Simulation summary

formula	symmetry	method	result	observed
Cs2TlScF6	Fm-3m	r2SCAN shifted to the HSE06 gap	long-wavelength limit of the optical refractive index n∞ 1.61; ε_inf 2.59; n(589 nm) 1.63; constringence 47; lowest photon energy with direct absorption coefficient α_dir ≥ 1 μm⁻¹ 6.60 eV; calculated absorption edge offset above Eg 0.31 eV	-
Rb3(B12H12)At	R-3m	r2SCAN shifted to the HSE06 gap	long-wavelength limit of the optical refractive index n∞ 1.79; ε_inf 3.19; n(589 nm) 1.82; optical birefringence (λ → ∞) 0.009; refractive-index anisotropy at 589 nm 0.011; constringence 35	-
K3CaHg2F9	P-3m1	r2SCAN shifted to the HSE06 gap	long-wavelength limit of the optical refractive index n∞ 1.51; ε_inf 2.27; n(589 nm) 1.52; optical birefringence (λ → ∞) 0.005; refractive-index anisotropy at 589 nm 0.006; constringence 41	-
Rb2Ga2Se3	C2/m	r2SCAN+rVV10 shifted to the HSE06 gap	long-wavelength limit of the optical refractive index n∞ 2.34; ε_inf 5.46; n(589 nm) 2.58; optical birefringence (λ → ∞) 0.022; refractive-index anisotropy at 589 nm 0.191; lowest photon energy with direct absorption coefficient α_dir ≥ 1 μm⁻¹ 2.09 eV	-
TlBr2Cl	Pnna	r2SCAN+rVV10 shifted to the HSE06 gap	long-wavelength limit of the optical refractive index n∞ 2.22; ε_inf 4.92; n(589 nm) 2.43; optical birefringence (λ → ∞) 0.092; refractive-index anisotropy at 589 nm 0.077; lowest photon energy with direct absorption coefficient α_dir ≥ 1 μm⁻¹ 2.42 eV	-
AlCl3·6H2O	R-3c	r2SCAN+rVV10 shifted to the HSE06 gap	long-wavelength limit of the optical refractive index n∞ 1.56; ε_inf 2.42; n(589 nm) 1.57; optical birefringence (λ → ∞) 0.064; refractive-index anisotropy at 589 nm 0.066; constringence 61	refractive index 1.6 (at 589 nm)
CsPb2CrBr8	P-1	r2SCAN+U+rVV10 shifted to the HSE06 gap	long-wavelength limit of the optical refractive index n∞ 2.08; ε_inf 4.32; n(589 nm) 2.17; optical birefringence (λ → ∞) 0.082; refractive-index anisotropy at 589 nm 0.099; constringence 14	-
Cs2P2Se6	Immm	r2SCAN+rVV10 shifted to the HSE06 gap	long-wavelength limit of the optical refractive index n∞ 2.29; ε_inf 5.26; n(589 nm) 2.64; optical birefringence (λ → ∞) 0.240; refractive-index anisotropy at 589 nm 0.452; lowest photon energy with direct absorption coefficient α_dir ≥ 1 μm⁻¹ 2.06 eV	-
SrHfN2	P4/nmm	r2SCAN shifted to the HSE06 gap	long-wavelength limit of the optical refractive index n∞ 2.39; ε_inf 5.73; n(589 nm) 2.54; optical birefringence (λ → ∞) 0.112; refractive-index anisotropy at 589 nm 0.089; lowest photon energy with direct absorption coefficient α_dir ≥ 1 μm⁻¹ 2.60 eV	-
CaCuP2O7	P-1	r2SCAN shifted to the HSE06 gap	long-wavelength limit of the optical refractive index n∞ 1.67; ε_inf 2.80; n(589 nm) 1.69; optical birefringence (λ → ∞) 0.106; refractive-index anisotropy at 589 nm 0.123; constringence 44	-
CsKBeH4	Cmcm	r2SCAN shifted to the HSE06 gap	long-wavelength limit of the optical refractive index n∞ 1.62; ε_inf 2.62; n(589 nm) 1.65; optical birefringence (λ → ∞) 0.025; refractive-index anisotropy at 589 nm 0.030; constringence 29	-
FrAmCl6	R-3m	r2SCAN+rVV10 shifted to the HSE06 gap	long-wavelength limit of the optical refractive index n∞ 2.05; ε_inf 4.22; n(589 nm) 2.55; optical birefringence (λ → ∞) 0.033; refractive-index anisotropy at 589 nm 0.439; lowest photon energy with direct absorption coefficient α_dir ≥ 1 μm⁻¹ 1.71 eV	-
C14H11ErN2O11	P-1	r2SCAN+rVV10 shifted to the HSE06 gap	long-wavelength limit of the optical refractive index n∞ 1.80; ε_inf 3.24; n(589 nm) 1.86; optical birefringence (λ → ∞) 0.411; refractive-index anisotropy at 589 nm 0.471; constringence 18	-
MgMoF6	C2/m	r2SCAN+U+rVV10 shifted to the HSE06 gap	long-wavelength limit of the optical refractive index n∞ 1.58; ε_inf 2.51; n(589 nm) 1.60; optical birefringence (λ → ∞) 0.075; refractive-index anisotropy at 589 nm 0.079; lowest photon energy with direct absorption coefficient α_dir ≥ 1 μm⁻¹ 4.75 eV	-
SrRh2(SeO3)4	P2/m	r2SCAN shifted to the HSE06 gap	long-wavelength limit of the optical refractive index n∞ 2.04; ε_inf 4.17; n(589 nm) 2.10; optical birefringence (λ → ∞) 0.071; refractive-index anisotropy at 589 nm 0.073; constringence 24	-
Ac2SeO6	Fm-3m	r2SCAN shifted to the HSE06 gap	long-wavelength limit of the optical refractive index n∞ 1.98; ε_inf 3.92; n(589 nm) 2.01; constringence 53; lowest photon energy with direct absorption coefficient α_dir ≥ 1 μm⁻¹ 5.06 eV; calculated absorption edge offset above Eg 0.35 eV	-
Cs2YScSe4	P-3m1	r2SCAN+rVV10 shifted to the HSE06 gap	long-wavelength limit of the optical refractive index n∞ 2.32; ε_inf 5.37; n(589 nm) 2.47; optical birefringence (λ → ∞) 0.082; refractive-index anisotropy at 589 nm 0.122; lowest photon energy with direct absorption coefficient α_dir ≥ 1 μm⁻¹ 3.22 eV	-
Rb3K2NaBr6	C2/m	r2SCAN+rVV10 shifted to the HSE06 gap	long-wavelength limit of the optical refractive index n∞ 1.62; ε_inf 2.63; n(589 nm) 1.64; optical birefringence (λ → ∞) 0.002; refractive-index anisotropy at 589 nm 0.002; constringence 38	-
FrCr5Se8	C2/m	r2SCAN shifted to the HSE06 gap	long-wavelength limit of the optical refractive index n∞ 3.30; ε_inf 10.9; n(589 nm) 3.25; optical birefringence (λ → ∞) 0.190; refractive-index anisotropy at 589 nm 0.579; lowest photon energy with direct absorption coefficient α_dir ≥ 1 μm⁻¹ 1.23 eV	-
CsV(C2O4)2·6H2O	C2/m	r2SCAN+U+rVV10 shifted to the HSE06 gap	long-wavelength limit of the optical refractive index n∞ 1.57; ε_inf 2.46; n(589 nm) 1.58; optical birefringence (λ → ∞) 0.210; refractive-index anisotropy at 589 nm 0.226; constringence 48	-
SrCrReO6	P312	r2SCAN+U shifted to the HSE06 gap	long-wavelength limit of the optical refractive index n∞ 2.23; ε_inf 4.95; n(589 nm) 2.39; optical birefringence (λ → ∞) 0.203; refractive-index anisotropy at 589 nm 0.295; lowest photon energy with direct absorption coefficient α_dir ≥ 1 μm⁻¹ 2.72 eV	-
SrTiSiO5	C2/c	r2SCAN shifted to the HSE06 gap	long-wavelength limit of the optical refractive index n∞ 1.95; ε_inf 3.79; n(589 nm) 2.00; optical birefringence (λ → ∞) 0.177; refractive-index anisotropy at 589 nm 0.204; constringence 25	-
Li2OsBr6	P-31m	r2SCAN+rVV10 shifted to the HSE06 gap	long-wavelength limit of the optical refractive index n∞ 2.26; ε_inf 5.11; n(589 nm) 2.25; optical birefringence (λ → ∞) 0.111; refractive-index anisotropy at 589 nm 0.315; lowest photon energy with direct absorption coefficient α_dir ≥ 1 μm⁻¹ 1.39 eV	-
ZnInBrCl2	P21/m	r2SCAN+rVV10 shifted to the HSE06 gap	long-wavelength limit of the optical refractive index n∞ 2.06; ε_inf 4.26; n(589 nm) 2.15; optical birefringence (λ → ∞) 0.077; refractive-index anisotropy at 589 nm 0.115; constringence 15	-